- Zn3Mg (P63/mmc): DFT-r2SCAN unit cell volume 124.2 Å³, number of formula units Z 2, volume per atom 15.52 Å³
- BiCdCu (F-43m): BLYP unit cell volume 294.1 Å³, number of formula units Z 4
- LiSbF2Br2 (P4mm): PBE+D3(BJ) unit cell volume 117.2 Å³, number of formula units Z 1
- Hg5S3Se2 (R3m): DFT-PBEsol unit cell volume (hexagonal axes, 30 atoms) 801.5 Å³